crystal & symmetry & method & result \\
\hline
Mo2CrIr5 & Amm2 & r2SCAN meta-GGA & volume of the unit cell (16 atoms) 228.0 Å³ \\
BaSr4 & R-3m & r2SCAN meta-GGA & cell volume V (hexagonal axes) 885.9 Å³; number of atoms in the cell 15 \\
TiSi$_{3}$TaC$_{5}$ & P3m1 & DFT (PBEsol) & volume of the unit cell 116.3 Å³; number of formula units Z 1 \\
Li$_{2}$YNiSi$_{2}$ & Cmcm & DFT (PBE) & conventional cell volume 408.2 Å³; number of atoms in the cell 24 \\
PbHgSe$_{2}$ & P3m1 & rVV10 & unit cell volume (Z = 1) 141.3 Å³ \\
rhombohedral Bi & - & DFT-LDA & volume of the conventional unit cell (hexagonal axes) 203.2 Å³; number of atoms in the cell 6 \\
RbMnSbO4 & Pnma & PBE+U & unit-cell volume (28 atoms) 579.6 Å³ \\
TaTiN$_{2}$ & P31m & DFT (PBEsol) & cell volume V (12 atoms) 129.1 Å³ \\